Compound & Space group & Case & Method & Remark & Result \\
\hline
ZnSn2O5 & Cmcm & interstitial H & hybrid DFT (HSE06) & - & (+/0) thermodynamic transition level above the valence band edge 2.72 eV; (+/0) thermodynamic transition level below the conduction band edge 0.02 eV \\
HfNb$_{8}$B$_{12}$ & Immm & - & DFT (r2SCAN) & - & unscreened plasma energy of the conduction electrons 4.64 eV; minimum Drude plasma frequency over polarization directions 3.98 eV; energy of the lowest plasmon mode 22.59 eV; solar absorptance of an opaque sample 41 %; visible light transmittance of a 10 nm film 23 %; spectral width of the hyperbolic regime 0.00 eV \\
RhPdPtSn & Pmmm & - & DFT (r2SCAN) & - & unscreened plasma energy of the conduction electrons 3.94 eV; minimum Drude plasma frequency over polarization directions 3.72 eV; energy of the lowest plasmon mode 21.93 eV; quasi-static Q$_{LSPR}$ (−ε$_{1}$/ε$_{2}$) at 633 nm 0.11; solar absorptance of an opaque sample 38 %; visible light transmittance of a 10 nm film 17 % \\
CuZn$_{2}$Cl$_{6}$ & C2/c & - & r2SCAN+U+rVV10 & - & site-resolved magnetic moment (Cu) 0.61 μB \\
α-Al$_{2}$O$_{3}$ & - & La dopant on an Al site paired with a La dopant on an Al site & PBE0 & - & complex binding energy (energy released on pairing) for La$_{\mathrm{Al}}$[+] + La$_{\mathrm{Al}}$[+] → (La$_{\mathrm{Al}}$-La$_{\mathrm{Al}}$)[2+] 0.26 eV; complex binding energy (energy released on pairing) for La$_{\mathrm{Al}}$[0] + La$_{\mathrm{Al}}$[+] → (La$_{\mathrm{Al}}$-La$_{\mathrm{Al}}$)[+] 0.51 eV; complex binding energy (energy released on pairing) for La$_{\mathrm{Al}}$[0] + La$_{\mathrm{Al}}$[0] → (La$_{\mathrm{Al}}$-La$_{\mathrm{Al}}$)[0] 0.22 eV \\
NaBeAs & P-6m2 & - & DFT-PBEsol & doubtful & ε(0) 11.6 \\
NaYb(CO$_{3}$)$_{2}$ & Pmc2$_{1}$ & - & DFT (r2SCAN) & - & magnetization M 0.00 μ_B/atom \\
KSrNpO4 & I4mm & - & r2SCAN+U & - & magnetization M 0.00 μ_B/atom \\